{"compound": "Ti₆Nb₅Pt", "space_group": "Immm, no. 71", "method": "r2SCAN", "bare conduction-electron plasma energy Ep [eV]": 4.13, "minimum unscreened ħω_p over polarizations [eV]": 3.65, "lowest plasmon excitation energy [eV]": 10.77, "plasmonic quality factor −ε1/ε2 at 633 nm": 0.27, "fraction of incident sunlight absorbed by an opaque specimen [%]": 33, "fraction of daylight transmitted by a 10-nm-thick film [%]": 21}
{"compound": "La₂Rh₂AsPO₂", "space_group": "P4mm, no. 99", "method": "HSE06", "maximum absolute site-projected moment within Rh spheres [μ_B]": 0.31}
{"compound": "orthorhombic MgSnN₂", "method": "r2SCAN", "distance to the convex hull [meV per atom]": 0.0, "cohesive energy per atom [eV atom⁻¹]": 4.14, "density [g/cm3]": 5.10, "DFT+SOC formation energy [eV atom⁻¹]": -0.497}
{"compound": "Pd₄Zn₃", "space_group": "R3̄, no. 148", "method": "r2SCAN", "interband imaginary permittivity ε″ at 3 eV": 9.2, "interband imaginary permittivity ε″ at 5 eV": 5.9}
{"compound": "HfCoRhGa", "space_group": "F4̄3m, no. 216", "method": "r2SCAN", "volume scaling exponent of the magnetic moment": 1.24, "bulk modulus of elasticity [GPa]": 184}
{"compound": "Nb₂VGe₆", "space_group": "C222, no. 21", "method": "r2SCAN", "Nb 4d projected DOS at the Fermi level (states/eV per Nb atom)": 0.68, "V 3d projected DOS at the Fermi level (states/eV per V atom)": 1.10, "Ge 4s projected DOS at the Fermi level (states/eV per Ge atom)": 0.021, "Ge 4p projected DOS at the Fermi level (states/eV per Ge atom)": 0.11}
{"compound": "Gd3Te2Se", "space_group": "P-3m1", "method": "HSE06", "remark": "not the ground state", "transverse elastic wave velocity in the polycrystal [km s⁻¹]": 1.951, "Debye temperature from elastic constants [K]": 213.6}
{"compound": "antiperovskite Co₄N", "system": "+2.25% equibiaxial strain in (001), other strain components zero", "method": "PBEsol+DMFT", "computed E_gap [eV]": 0.00}
{"compound": "(101̄0) Nb₂V₃Al surface", "space_group": "P6₃/mmc, no. 194", "system": "12.7 Å thick layer", "method": "r2SCAN+rVV10", "density of electronic states g(E) within roughly 0.2 eV on either side of the Fermi level [states/eV per atom]": 1.094}
{"compound": "Rb₆AuH₂Cl₃", "space_group": "C2/m, no. 12", "method": "r2SCAN+rVV10", "effective hole mass parallel to b [m_0]": 5.0, "hole effective mass mh* at 22° to the [101] axis [m_0]": 25}
{"compound": "LaOs₂Zn₂C", "space_group": "P4/mmm, no. 123", "method": "r2SCAN+rVV10", "density of electronic states g(E) within roughly 0.2 eV on either side of the Fermi level [states/eV per atom]": 0.525}
{"compound": "Pb₂IrO₆", "space_group": "Pnnm, no. 58", "method": "r2SCAN", "heat of formation [eV atom⁻¹]": -0.96}
{"compound": "Sc2ZrTiAu8", "space_group": "I4/mmm", "method": "rMS-RPBEl", "remark": "doubtful: it includes the strain energy of another functional's geometry", "heat of formation [eV atom⁻¹]": -0.77}
{"compound": "ScZr₃Al₈", "space_group": "R3m, no. 160", "method": "r2SCAN", "average net Bader charge per Sc atom [e]": 1.37, "average net Bader charge per Zr atom [e]": 0.94, "average net Bader charge per Al atom [e]": -0.52}
{"compound": "La₂Ni₄PdGe₃", "space_group": "P4̄m2, no. 115", "method": "r2SCAN", "bare plasma frequency ωpl [eV]": 3.87, "rms band velocity at the Fermi level [×10⁵ m/s]": 3.73, "ρ0λ product [×10⁻¹⁶ Ω m²]": 13.1, "ħω_p,min [eV]": 2.28, "largest principal plasma frequency [eV]": 4.46, "product of bulk resistivity and mean free path (ρ0λ) along the optimal axis [×10⁻¹⁶ Ω m²]": 9.90}
{"compound": "ZrNi2Si2 on GaSb(110)", "method": "r2SCAN with HSE06 band edges", "remark": "this method failed its lab check", "electron Schottky barrier [eV]": 0.37, "hole Schottky barrier [eV]": 0.17}
{"compound": "BaNi₂Cu₃", "space_group": "Cmcm, no. 63", "method": "r2SCAN", "density [g/cm3]": 7.48, "E_hull (compound itself excluded from the hull) [meV per atom]": 34, "cohesive energy per atom [eV atom⁻¹]": 3.82, "DOS(EF) [per eV per atom]": 0.72}
{"compound": "wolframite-type GaTaO₄", "system": "Ga-on-Ta antisite", "method": "HSE06", "remark": "further charges may be stable", "(3+/2+) level relative to the valence band maximum [eV]": 1.06, "(3+/2+) level's depth below the conduction band minimum [eV]": 4.13, "(2+/+) level relative to the valence band maximum [eV]": 1.35, "(2+/+) level's depth below the conduction band minimum [eV]": 3.83, "(+/-) level relative to the valence band maximum [eV]": 1.46, "(+/-) level's depth below the conduction band minimum [eV]": 3.73}
{"compound": "WNi₄Ir", "space_group": "F4̄3m, no. 216", "method": "r2SCAN", "magnetic moment at the Ni site [μ_B]": 0.43, "magnetic moment at the Ir site [μ_B]": 0.18}
{"compound": "Rb₂SnS₃", "space_group": "P1̄, no. 2", "method": "r2SCAN+rVV10", "atomic volume [Å3/atom]": 32.0}
{"compound": "ErWB₄", "space_group": "Pbam, no. 55", "method": "r2SCAN", "C11 [GPa]": 514, "C12 [GPa]": 97.3, "C13 [GPa]": 105, "C22 [GPa]": 510, "C23 [GPa]": 115, "C33 [GPa]": 455}
{"compound": "VF₄", "space_group": "Cmmm, no. 65", "method": "r2SCAN+U+rVV10", "average net Bader charge per V atom [e]": 2.41, "average net Bader charge per F atom [e]": -0.60}
{"compound": "La₂YScBi₄", "space_group": "P2/m, no. 10", "method": "r2SCAN+rVV10", "average QTAIM atomic volume of La [Å3]": 24.7, "average QTAIM atomic volume of Y [Å3]": 17.5, "average QTAIM atomic volume of Sc [Å3]": 13.6, "average QTAIM atomic volume of Bi [Å3]": 45.0}
{"compound": "Sr₂CPNIBr", "space_group": "Pm, no. 6", "system": "constrained to the Ba₂CPNIBr lattice", "method": "DD-r2SCANH", "computed minimum direct energy gap [eV]": 4.609}